First-principles data

crystal	symmetry	system	theory	remark	result	expt.
Ti4In3B2	Pm	-	r²SCAN	-	density 6.48 g/cm³; energy above competing phases 59 meV/atom; cohesive energy 4.76 eV/atom; states at Fermi level 0.39 per eV per atom	-
Y4N2STe2	C2/m, no. 12	-1.6% uniaxial strain along [001]	HSE06	-	calculated band gap 1.54 eV	-
post-perovskite CaPtO3(010)/tetragonal MgF2(100) junction	-	-	r2SCAN+rVV10	-	work of separation 1.28 J/m²; shortest distance across 1.95 Å; interface dipole -2.76 eV	-
Y3IrGa3Sn2	P-62m	-	r²SCAN	-	electrons per atom (filled shells, Ga 4p) 2.2; band centre from the Fermi level (filled shells, Ga 4p) -3.81 eV; electrons per atom (filled shells, Sn 5s) 1.2; band centre from the Fermi level (filled shells, Sn 5s) -8.16 eV; electrons per atom (filled shells, Sn 5p) 2.9; band centre from the Fermi level (filled shells, Sn 5p) -2.93 eV	-
BaZnGa	P63/mmc	Cs substituting for Ba, 1 in 8	LDA	doubtful: it includes the strain energy of another functional's geometry	substitution energy 1.56 eV	-
Ba2Ho(BO3)2Cl	P2_1/m, no. 11	-	r²SCAN	-	isochoric specific heat at 298 K 0.363 J/(g K)	-
CsRb2NbTe4	I-42m	-	r2SCAN+rVV10	-	nearest neighbours (Nb–Te) 2.63 Å; nearest neighbours (Rb–Te) 3.56 Å; nearest neighbours (Cs–Te) 3.72 Å	-
Ta2Cu3Ge	P6_3/mmc, no. 194	-	r²SCAN	-	resistivity times mean free path along worst axis 20.3 ×10⁻¹⁶ Ω m²	-
AlAs (aluminum arsenide)	-	-	AM05	-	formation energy -0.41 eV per atom	formation enthalpy = -27.8 kcal/mol (298 K)
amorphous Zr–O (33.3 at.% Zr and 66.7 at.% O)	-	C substitutional on Zr (CZr), mean over sites	HSE06	this method missed its lab check; a learned potential made the glass; only 3 of 6 sites gave a value	vertical level above valence band (charge -1 to 0) 2.97 eV; vertical level below conduction band (charge -1 to 0) 2.26 eV	-
NaKSeO4	I-4, no. 82	-	SevenNet-0 (machine-learned potential)	-	lowest optical phonon at the zone centre (negative if imaginary) 60.40 cm⁻¹	-
Zr2CoSi2	C2/m, no. 12	-0.8% uniaxial strain along [010]	MS-PBEl	-	calculated band gap 0.00 eV	-
SrCuSeF	P4/nmm, no. 129	+2% uniaxial strain along [110]	PET-OMAD-S (machine-learned potential)	-	lowest optical phonon at the zone centre (negative if imaginary) 42.85 cm⁻¹	-
CoPd	Cmcm, no. 63	isolated Mn impurity	r²SCAN	it replaces Co; with a chemical potential of 0.0 eV for the replaced atom	heat of solution from its element -0.83 eV	-
RbAgPo	P4/nmm, no. 129	-	r²SCAN	-	electron effective mass 0.10 electron masses	-
B1 scandium monoselenide	-	(1 0 0) surface	r²SCAN	-	work function 3.11 eV	-